{"compound": "NaCa2RuO6", "space_group": "P21/c", "method": "r2SCAN meta-GGA", "energy of formation [eV/atom]": -2.0}
{"compound": "RhBa₂OF₆", "space_group": "Cc", "method": "r2SCAN meta-GGA", "rms displacement at 298 K (Ba, a) [Å]": 0.095, "rms displacement at 298 K (Ba, b) [Å]": 0.097, "rms displacement at 298 K (Ba, c) [Å]": 0.087, "rms displacement at 298 K (Rh, a) [Å]": 0.081, "rms displacement at 298 K (Rh, b) [Å]": 0.084, "rms displacement at 298 K (Rh, c) [Å]": 0.066}
{"compound": "CuScS2", "space_group": "P3m1", "system": "at 300 K", "method": "r2SCAN meta-GGA", "cubic forces at classical thermal displacements percent of harmonic": 21, "four phonon percent of heat carrying phonons scattering": 11, "tunnelling percent of conductivity": 4}
{"compound": "ZrV2SeS5", "space_group": "Cm", "method": "PBEsol+SOC", "net moment [μB/atom]": 0.2}
{"compound": "Au₂BaSiSe₄", "space_group": "I222", "method": "DFT (PBEsol)", "lowest optical phonon at the zone centre (negative if imaginary) [cm⁻¹]": 23.79}
{"compound": "BaGe₇P₁₂", "space_group": "R3̄", "method": "r2SCAN meta-GGA", "energy of formation [eV/atom]": -0.2}
{"compound": "L12 Cu₃Pd", "space_group": "Pm3̄m", "system": "1.5 GPa", "method": "PET-MAD-S 1.6 (machine-learned potential)", "lowest optical phonon at the zone centre (negative if imaginary) [cm⁻¹]": 136.5}
{"compound": "HfTiOS", "space_group": "P-3m1", "method": "MVS", "density of states within about 0.2 eV of the Fermi level [states/eV per atom]": 0.548}